DFT results

r²SCAN+rVV10 run on P6222 NbGe2(0001) on Fm-3m Co(111) finished: interfacial work of separation = 4.05 J/m², shortest nearest-neighbour distance across the interface = 2.43 Å, contact potential across the interface = -0.87 eV
r²SCAN+rVV10 run on rhombohedral barium titanate (11-20)/cubic cesium hexachloroplatinate (110) junction finished: interfacial work of separation = 0.273 J/m², shortest nearest-neighbour distance across the interface = 2.82 Å, dipole potential step across the interface = 0.220 eV
r²SCAN+rVV10 run on cubic indium oxide (110)/orthorhombic barium iodide (101) junction finished: interfacial work of separation = 0.76 J/m², shortest nearest-neighbour distance across the interface = 2.59 Å, dipole potential step across the interface = -0.29 eV
r²SCAN+rVV10 run on cubic lanthanum hafnate (110)/double perovskite tricalcium tungstate (010) junction finished: interfacial work of separation = 1.04 J/m², shortest nearest-neighbour distance across the interface = 2.01 Å, dipole potential step across the interface = -0.305 eV
r²SCAN+rVV10 run on P-6m2 MoC(10-10) on C2/m NbAs2(20-1) finished: interfacial work of separation = 2.68 J/m², shortest nearest-neighbour distance across the interface = 1.91 Å, contact potential across the interface = 0.55 eV
r²SCAN+rVV10 run on C-type dysprosium oxide (110)/cubic magnesium sulfide (100) junction finished: interfacial work of separation = 1.28 J/m², shortest nearest-neighbour distance across the interface = 2.05 Å, dipole potential step across the interface = -2.04 eV
r²SCAN+rVV10 run on body-centered cubic sodium(111)/hexagonal vanadium diboride (10-11) junction, coincidence cell 3 finished: interfacial work of separation = 1.28 J/m², shortest nearest-neighbour distance across the interface = 2.60 Å, contact potential across the interface = -2.01 eV
r²SCAN+rVV10 run on tetragonal Si3Ge(112) [diamond structure (110)]/tetragonal Ga2AsP(112) [zincblende (110)] junction finished: interfacial work of separation = 2.53 J/m², shortest nearest-neighbour distance across the interface = 2.29 Å, dipole potential step across the interface = 0.144 eV
r²SCAN+rVV10 run on chalcopyrite copper indium telluride (001)/monoclinic lithium orthotantalate (001) junction finished: interfacial work of separation = 0.308 J/m², shortest nearest-neighbour distance across the interface = 2.35 Å, dipole potential step across the interface = 1.51 eV
r²SCAN+rVV10 run on rhombohedral KNdTe2(10-14)/4H silicon carbide (10-10) junction finished: interfacial work of separation = 1.17 J/m², shortest nearest-neighbour distance across the interface = 2.57 Å, dipole potential step across the interface = -0.47 eV
r²SCAN+rVV10 run on I4/mmm TiH2(112) on Fm-3m TiC(100) finished: interfacial work of separation = 2.98 J/m², shortest nearest-neighbour distance across the interface = 2.05 Å, contact potential across the interface = -1.20 eV